Calculated properties

| crystal | symmetry | method | result |
|---|---|---|---|
| Ba4CuO12Re2 | C2/m, no. 12 | DFT (r2SCAN) | electron effective mass mn* (density of states) 13 m0; effective density of states for electrons at T = 300 K 1.1e+21 cm^-3; energy difference from the first conduction band to the next with the same spin 0.42 eV; absolute energy difference between the majority- and minority-spin conduction band edges 0.47 eV; mh 11 m0; mdh* 9.7 m0 |
| Na2AgBiBr6 | R3 | r2SCAN+rVV10 | electron effective mass mn* (density of states) 1.9 m0; effective density of states for electrons at T = 300 K 6.4e+19 cm^-3; energy separation to the next conduction band 0.73 eV; mh 1.0 m0; mdh* 2.4 m0; effective density of states at the valence band edge at 300 K 9.4e+19 cm^-3 |
| AgO4W | P2/c, no. 13 | DFT (r2SCAN) | electron effective mass mn* (density of states) 2.9 m0; effective density of states for electrons at T = 300 K 1.2e+20 cm^-3; energy difference from the first conduction band to the next with the same spin 0.00 eV; mh 2.2 m0; mdh* 5.8 m0; effective density of states at the valence band edge at 300 K 3.5e+20 cm^-3 |
| SrBi2Mo4O16 | C2/c | DFT (r2SCAN) | electron effective mass mn* (density of states) 5.8 m0; effective density of states for electrons at T = 300 K 3.5e+20 cm^-3; energy separation to the next conduction band 0.00 eV; mh 2.4 m0; mdh* 4.2 m0; effective density of states at the valence band edge at 300 K 2.1e+20 cm^-3 |
| C10H14CoN4O8 | P-1, no. 2 | r2SCAN+rVV10 | electron effective mass mn* (density of states) 3.0 m0; effective density of states for electrons at T = 300 K 1.3e+20 cm^-3; energy difference from the first conduction band to the next with the same spin 0.15 eV; absolute energy difference between the majority- and minority-spin conduction band edges 0.01 eV; mh 40 m0; mdh* 9.1 m0 |
| Zn2SnSiP4 | I-4 | DFT (r2SCAN) | electron effective mass mn* (density of states) 0.45 m0; effective density of states for electrons at T = 300 K 7.6e+18 cm^-3; energy separation to the next conduction band 0.22 eV; mh 0.45 m0; mdh* 1.1 m0; effective density of states at the valence band edge at 300 K 3.1e+19 cm^-3 |
| H8Li6Ni | Fm-3m, no. 225 | DFT (r2SCAN) | electron effective mass mn* (density of states) 0.60 m0; effective density of states for electrons at T = 300 K 1.2e+19 cm^-3; energy difference from the first conduction band to the next with the same spin 0.79 eV; mh 0.54 m0; mdh* 1.5 m0; effective density of states at the valence band edge at 300 K 4.8e+19 cm^-3 |
| KO6RhSr3 | R-3c, no. 167 | DFT (r2SCAN) | electron effective mass mn* (density of states) 11 m0; effective density of states for electrons at T = 300 K 9.7e+20 cm^-3; energy difference from the first conduction band to the next with the same spin 0.00 eV; mh 5.1 m0; mdh* 7.7 m0; effective density of states at the valence band edge at 300 K 5.4e+20 cm^-3 |
| B5IMg8N10 | Imma, no. 74 | DFT (r2SCAN) | electron effective mass mn* (density of states) 0.41 m0; effective density of states for electrons at T = 300 K 6.5e+18 cm^-3; energy separation to the next conduction band 1.48 eV; mh 2.9 m0; mdh* 5.9 m0; effective density of states at the valence band edge at 300 K 3.6e+20 cm^-3 |
| B2EuF8 | C2/m, no. 12 | DFT (r2SCAN) | electron effective mass mn* (density of states) 0.61 m0; effective density of states for electrons at T = 300 K 1.2e+19 cm^-3; energy difference from the first conduction band to the next with the same spin 0.92 eV; absolute energy difference between the majority- and minority-spin conduction band edges 0.60 eV; energy separation to the next valence band of the same spin 0.00 eV |
| CeO6TiV2 | P1, no. 1 | r2SCAN+U | electron effective mass mn* (density of states) 13 m0; effective density of states for electrons at T = 300 K 1.1e+21 cm^-3; energy difference from the first conduction band to the next with the same spin 0.40 eV; mdh* 36 m0; effective density of states at the valence band edge at 300 K 5.4e+21 cm^-3; energy separation to the next valence band of the same spin 0.35 eV |
| CaGeP2 | I-42d, no. 122 | DFT (r2SCAN) | electron effective mass mn* (density of states) 1.4 m0; effective density of states for electrons at T = 300 K 4e+19 cm^-3; energy separation to the next conduction band 0.14 eV; mh 0.43 m0; mdh* 0.47 m0; effective density of states at the valence band edge at 300 K 8.1e+18 cm^-3 |